According to r2SCAN meta-GGA, rhombohedral ordered CdS0.6Se0.4 (space group R-3m, No. 166) has a min. optical phonon freq. at Γ (imag. as negative) of 40.70 1/cm. At the r²SCAN+D3(BJ) level, trigonal BiTeF (space group P3m1, No. 156) (+1.6% strain applied along the [11-20] axis) shows a min. optical phonon freq. at Γ (imag. as negative) of 65.88 1/cm. According to PET-MAD-S 1.6+D3(BJ) (machine-learned potential), trigonal Mg3CdZn2S6 (space group P3m1, No. 156) has a min. optical phonon freq. at Γ (imag. as negative) of 33.13 1/cm, an orientation-averaged phonon thermal conductivity at room temperature of 9.633 W/m-K, a κ_L (⊥ c, 300 K) of 12.20 W/m-K, a c-axis lattice thermal conductivity at room temperature of 4.494 W/m-K and a directionally averaged lattice thermal conductivity at room temperature without isotope scattering of 10.06 W/m-K. According to r2SCAN meta-GGA, orthorhombic In2Au4SbBi (space group Fmmm, No. 69) has a min. optical phonon freq. at Γ (imag. as negative) of 26.22 1/cm.